Simulation summary

## Sr21In8Pb7 (space group Fm-3m)
r2SCAN results
orbital-resolved DOS at EF for Sr 4d (eV⁻¹ per Sr atom): 0.43
orbital-resolved DOS at EF for In 5s (eV⁻¹ per In atom): 0.012
orbital-resolved DOS at EF for In 5p (eV⁻¹ per In atom): 0.33
orbital-resolved DOS at EF for Pb 6s (eV⁻¹ per Pb atom): 0.003
orbital-resolved DOS at EF for Pb 6p (eV⁻¹ per Pb atom): 1.66

## TaNbIn (space group I4mm)
r2SCAN results
orbital-resolved DOS at EF for Ta 5d (eV⁻¹ per Ta atom): 0.79
orbital-resolved DOS at EF for Nb 4d (eV⁻¹ per Nb atom): 0.94
orbital-resolved DOS at EF for In 5s (eV⁻¹ per In atom): 0.024
orbital-resolved DOS at EF for In 5p (eV⁻¹ per In atom): 0.14

## Zr4InC2Bi (space group P-6m2)
r2SCAN results
orbital-resolved DOS at EF for Zr 4d (eV⁻¹ per Zr atom): 0.37
orbital-resolved DOS at EF for In 5s (eV⁻¹ per In atom): 0.022
orbital-resolved DOS at EF for In 5p (eV⁻¹ per In atom): 0.089
orbital-resolved DOS at EF for C 2p (eV⁻¹ per C atom): 0.037
orbital-resolved DOS at EF for Bi 6s (eV⁻¹ per Bi atom): 0.015
orbital-resolved DOS at EF for Bi 6p (eV⁻¹ per Bi atom): 0.39

## CaScB12 (space group P4/mmm)
r2SCAN results
orbital-resolved DOS at EF for Ca 3d (eV⁻¹ per Ca atom): 0.057
orbital-resolved DOS at EF for Sc 3d (eV⁻¹ per Sc atom): 0.86
orbital-resolved DOS at EF for B 2p (eV⁻¹ per B atom): 0.034

## MgAu4Ga (space group Cmmm)
r2SCAN results
orbital-resolved DOS at EF for Au 5d (eV⁻¹ per Au atom): 0.062
orbital-resolved DOS at EF for Ga 4s (eV⁻¹ per Ga atom): 0.13
orbital-resolved DOS at EF for Ga 4p (eV⁻¹ per Ga atom): 0.34

## CrCoRuSi (space group F-43m)
r2SCAN results
orbital-resolved DOS at EF for Cr 3d (eV⁻¹ per Cr atom): 0.89
orbital-resolved DOS at EF for Co 3d (eV⁻¹ per Co atom): 0.22
orbital-resolved DOS at EF for Ru 4d (eV⁻¹ per Ru atom): 0.62
orbital-resolved DOS at EF for Si 3p (eV⁻¹ per Si atom): 0.17

## Mg2Co12As7 (space group P-6)
r2SCAN results
orbital-resolved DOS at EF for Co 3d (eV⁻¹ per Co atom): 0.31
orbital-resolved DOS at EF for As 4s (eV⁻¹ per As atom): 0.017
orbital-resolved DOS at EF for As 4p (eV⁻¹ per As atom): 0.11

## Ca2Ag3GaGe4 (space group P-4m2)
r2SCAN results
orbital-resolved DOS at EF for Ca 3d (eV⁻¹ per Ca atom): 0.18
orbital-resolved DOS at EF for Ag 4d (eV⁻¹ per Ag atom): 0.069
orbital-resolved DOS at EF for Ga 4s (eV⁻¹ per Ga atom): 0.041
orbital-resolved DOS at EF for Ga 4p (eV⁻¹ per Ga atom): 0.051
orbital-resolved DOS at EF for Ge 4s (eV⁻¹ per Ge atom): 0.049
orbital-resolved DOS at EF for Ge 4p (eV⁻¹ per Ge atom): 0.35